Calculated properties

Compound; Symmetry; System; Theory; Remark; Result
calcium iron nitride (Ca₂FeN₂); Ibam; -; r2SCAN meta-GGA; -; theoretical band-gap energy 0.55 eV
titanium tantalum molybdenum silicide (TiTaMo₂Si₈); C222; neutral Mo vacancy defect (Vac(Mo)), pure-element reservoirs, 24-atom supercell; WC; doubtful: it includes the strain energy of another functional's geometry; E_form 2.98 eV
lithium plutonium oxide (Li₂PuO₃); Cmmm; -; r2SCAN meta-GGA; the magnetic order is undecided; net spin moment 0.67 μB/atom
Tl2TeO3; P21/c; -; DD-RSH-CAM with spin-orbit coupling; -; theoretical band-gap energy 3.42 eV
gold sulfide (Au₂S); Pn3̄m; -; HSE06 hybrid DFT; -; net spin moment 0.00 μB/atom
intermetallic LuAu₂; I4/mmm; -; r2SCAN meta-GGA; -; theoretical band-gap energy 0.00 eV
ScSbO₃; R3̄; -; r2SCAN, of the electrons alone, at long wavelengths; -; "Δn 0.162; index of refraction 1.994"
Al3P2Sb; I-4m2; -0.8% biaxial strain in the (001) plane; PBE+D3; -; theoretical minimum direct energy gap 1.217 eV
SbOI; Cmce; -; r2SCAN, averaged at 300 K; -; average hole effective mass 0.85 m₀
intermetallic Zr₅Pt₃; P6₃/mcm; -; r2SCAN meta-GGA; -; formation energy from the elements -0.90 eV atom⁻¹
KTi₂OS₂; P4/mmm; -; r2SCAN meta-GGA; -; net spin moment 0.00 μB/atom
La2CoPd; Amm2; -; r2SCAN meta-GGA; -; net spin moment 0.00 μB/atom